At the PET-MAD-S 1.6+D3(BJ) (machine-learned potential) level, Sn4PtS8Se2 [Cm, monoclinic] shows a unit cell volume (30 atoms) of 685.4 Å³.
At the DFT (PBEsol) level, ZrTa2Mo [P4/mmm, tetragonal] shows a volume of the unit cell (Z = 1) of 72.09 Å³ and a volume per atom of 18.02 Å³.
At the DFT (PBEsol) level, Sc3NiAl5 [P-62m, hexagonal] shows a unit cell volume (9 atoms) of 155.6 Å³ and a volume per atom of 17.29 Å³.
At the PET-MAD-S 1.6 (machine-learned potential) level, Pb4CdTe5 [I4/m, tetragonal] shows a unit cell volume (Z = 2) of 673.3 Å³.
At the r2SCAN meta-GGA level, V2BN [Cmcm, orthorhombic] shows a unit cell volume (Z = 4) of 140.6 Å³.
According to DFT (PBE), Ta2VB2 [P4/mbm, tetragonal] has a volume of the unit cell of 117.6 Å³, a number of formula units Z of 2 and a volume per atom of 11.76 Å³.
According to r²SCAN+rVV10, Pb3I2Cl4 [R-3m] has a unit cell volume (hexagonal axes) of 898.6 Å³, a number of atoms in the cell of 27 and a volume per atom of 33.28 Å³.
According to rVV10, C2H6Zn [P2_1/c, monoclinic] has a unit cell volume of 346.5 Å³ and a number of atoms in the cell of 36.
According to r2SCAN meta-GGA, OsAg2CuO4 [P2/m] has a unit cell volume (Z = 1) of 101.3 Å³.
According to DFT (PBEsol), Ta2Co3NiSi4 [P-4m2, tetragonal] has a conventional cell volume (10 atoms) of 124.6 Å³ and a volume per atom of 12.46 Å³.
At the r2SCAN meta-GGA level, K2NaTaNb2O9 [Pm, monoclinic] shows a volume of the unit cell (Z = 1) of 191.1 Å³.
According to r2SCAN meta-GGA, BaHfN2 [P4/nmm] has a volume of the conventional unit cell of 143.3 Å³, a number of formula units Z of 2 and a volume per atom of 17.91 Å³.
At the DFT (PBEsol) level, La3Mg4Sc [P4/mmm, tetragonal] shows a unit cell volume (8 atoms) of 223.3 Å³.
At the r2SCAN meta-GGA level, Al4CO4 [Cmc2_1, orthorhombic] shows a conventional cell volume of 444.8 Å³, a number of atoms in the cell of 36 and a volume per atom of 12.36 Å³.
At the r2SCAN meta-GGA level, FeSnSb [P4/mbm, tetragonal] shows a volume of the conventional unit cell of 241.8 Å³ and a number of formula units Z of 4.
At the DFT (PBEsol) level, Li2MnTa3O8 [R3m] shows a unit-cell volume (hexagonal axes, Z = 3) of 474.8 Å³.
At the r2SCAN meta-GGA level, Cu2ZnO3 [F222] shows a unit cell volume of 266.9 Å³ and a number of formula units Z of 4.
According to r2SCAN meta-GGA, ScGa6Al2 [P21/c] has a unit-cell volume of 319.7 Å³, a number of atoms in the cell of 18 and a volume per atom of 17.76 Å³.
According to r2SCAN meta-GGA, MgCdZn2Te3S [Cm] has a conventional cell volume (16 atoms) of 459.3 Å³.
At the DFT (PBEsol) level, HfMn2As2 [I4/mmm] shows a conventional cell volume of 145.5 Å³ and a number of formula units Z of 2.
According to DFT (PBEsol), Cd4SnS3Se2 [Imm2, orthorhombic] has a unit-cell volume (20 atoms) of 427.5 Å³.
According to DFT (PBEsol), KCl2 [C2/m, monoclinic] has a unit cell volume (12 atoms) of 375.1 Å³.
According to r2SCAN meta-GGA, ScZr2InC [P4/mmm] has a volume of the conventional unit cell (Z = 1) of 94.50 Å³.
At the r2SCAN meta-GGA level, Zr2Cu [I4/mmm, tetragonal] shows a unit cell volume of 115.9 Å³ and a number of formula units Z of 2.